First-principles data

MACE-MPA-0 (machine-learned potential) predicts that CaSb2SnO6 (space group R3) has a cell volume V (hexagonal axes, 30 atoms) of 506.0 Å³.

r2SCAN predicts that Zn3HgSeTe3 (space group R3m) has a conventional cell volume (hexagonal axes) of 688.5 Å³ and a number of formula units Z of 3.

SevenNet-l3i5 (machine-learned potential) gives Mo3As2P (space group R32) a volume of the conventional unit cell (hexagonal axes, Z = 3) of 285.9 Å³.

r2SCAN gives Li47MoO24 (lithium molybdenum oxide) (space group Pm) a volume of the conventional unit cell of 575.3 Å³, a number of atoms in the cell of 72 and a volume per atom of 7.990 Å³.

PBEsol gives Hf9Ta2NbO3 (space group P-3m1) a unit-cell volume of 254.4 Å³ and a number of atoms in the cell of 15.

PET-MAD-S 1.6 (machine-learned potential) gives PtCs2Cl5F (space group I4mm) a unit cell volume of 530.6 Å³ and a number of atoms in the cell of 18.

HSE06 gives SrNbOsGa (space group F-43m) a unit-cell volume of 289.1 Å³ and a number of formula units Z of 4.

HSEsol gives Cs2CdI2Cl2 (space group I4/mmm) a conventional cell volume of 529.3 Å³ and a number of atoms in the cell of 14.

LDA gives AuGaSe2 (gold gallium selenide) (space group P3m1) a cell volume (Z = 1) of 97.74 Å³.

PBEsol gives Ag4Br3I (space group Pm-3m) a unit cell volume of 191.0 Å³, a number of atoms in the cell of 8 and a volume per atom of 23.88 Å³.

PBEsol gives LiHSe (space group Cc) a unit-cell volume of 209.7 Å³ and a number of atoms in the cell of 12.

HSE06 gives K2YScTe8 (potassium yttrium scandium telluride) (space group P422) a conventional cell volume of 400.6 Å³ and a number of atoms in the cell of 12.

vdW-DF3-opt2 gives BiTeF (space group P3m1) a volume of the unit cell of 75.12 Å³, a number of formula units Z of 1 and a volume per atom of 25.04 Å³.

PBEsol predicts that RuAsSe (space group P21/c) has a unit-cell volume of 207.5 Å³ and a number of atoms in the cell of 12.

HSE06 predicts that Ti2N2S (space group Cmc21) has a unit-cell volume (Z = 4) of 359.0 Å³.

PBE gives Mo2Cr21B6 (molybdenum chromium boride) (space group Fm-3m) a cell volume V of 1249 Å³ and a number of formula units Z of 4.

r2SCAN gives Li4CdN2 (lithium cadmium nitride) (space group C2/m) a cell volume V (Z = 2) of 153.4 Å³.

vdW-DF-C09 gives the Zr-Rh-Ga compound ZrRh2Ga (space group I4/mmm) a volume of the unit cell (8 atoms) of 123.4 Å³ and a volume per atom of 15.43 Å³.

PBEsol gives HgCu2SiSeTe3 (space group Cm) a volume of the conventional unit cell of 414.9 Å³ and a number of formula units Z of 2.

r²SCAN+rVV10 gives B2 GaRu (space group Pm-3m) a unit-cell volume (Z = 1) of 26.72 Å³.

LDA gives Mn3MgSeTe3 (space group C2) a unit cell volume (16 atoms) of 426.6 Å³.

vdW-DF predicts that LaCuAl4Ge2 (lanthanum copper aluminum germanide) (space group R-3m) has a cell volume (hexagonal axes) of 508.4 Å³, a number of atoms in the cell of 24 and a volume per atom of 21.18 Å³.

r2SCAN predicts that Ca7Sn16TcO32 (calcium tin technetium oxide) (space group Cm) has a unit-cell volume (Z = 2) of 1698 Å³ and a volume per atom of 15.16 Å³.

r2SCAN predicts that Ba3SrSn3Si (barium strontium tin silicide) (space group C2/m) has a unit cell volume of 1173 Å³ and a number of atoms in the cell of 32.